hexagonal krypton (Kr) (P6_3/mmc) by PBEsol+D3(BJ) -> cell volume 91.11 Å³, number of atoms in the cell 2
SrGa4Te7 (Pmn21) by r²SCAN+rVV10 -> cell volume 798.5 Å³, number of formula units Z 2
tetragonal Nb4P5 (I4/m) by GAM -> unit cell volume 286.3 Å³, number of atoms in the cell 18
cubic Cs2TlMnCl6 (Fm-3m) by DFT (PBEsol) -> cell volume 1177 Å³, number of formula units Z 4